Within r2SCAN+U, Mn3Sr4O9 (space group Immm, #71) is found to have a cell volume V of 413.1 Å³, a number of formula units Z of 2 and a volume per atom of 12.91 Å³.

SrGeSe2 (space group Pmc2_1, #26) was studied in HSE06+D3, where its cell volume V equals 196.1 Å³ and its number of formula units Z equals 2.

PuTh2Se3 (space group P-3m1, #164) was studied in r2SCAN+rVV10, where its cell volume V (6 atoms) equals 154.6 Å³ and its volume per atom equals 25.77 Å³.

Within r2SCANh, orthorhombic CrSmO3 is found to have a cell volume V of 224.6 Å³ and a number of atoms in the cell of 20.

Sr2FeVO6 (space group P4/mmm) was studied in SevenNet-0 (machine-learned potential), where its cell volume V equals 120.9 Å³ and its number of formula units Z equals 1.

Within r2SCAN, CuRuMoW (space group Pmm2, #25) is found to have a cell volume V of 56.90 Å³, a number of formula units Z of 1 and a volume per atom of 14.22 Å³.

Within SCAN+rVV10, Ti2CN4 (space group P-3m1, #164) is found to have a cell volume V of 72.75 Å³ and a number of atoms in the cell of 7.

LaY2Ni (space group Pnma) was studied in r2SCAN, where its cell volume V equals 451.7 Å³ and its number of atoms in the cell equals 16.

Within PBEsol, rutile-type ZrO2 (space group P4_2/mnm, #136) is found to have a cell volume V of 76.40 Å³ and a number of formula units Z of 2.

Within PBEsol, Au3Ru (space group Pm-3m, #221) is found to have a cell volume V (4 atoms) of 64.42 Å³ and a volume per atom of 16.10 Å³.

Within r2SCAN, BeLiB (space group Pnma, #62) is found to have a cell volume V of 127.3 Å³ and a number of atoms in the cell of 12.

Within PBEsol, PdGe2 (space group Cmce) is found to have a cell volume V (Z = 8) of 410.2 Å³.